Computed values

## Al3 Ga1 In3 N7 (space group Cm, No. 8), cadmium-on-indium substitution (site 1 of 3), 1 of 6 replaced
DD-PBE0 results
remark: doubtful
net spin magnetization integrated over the cell: 0.000 μB
largest on-site spin moment: 0.197 μB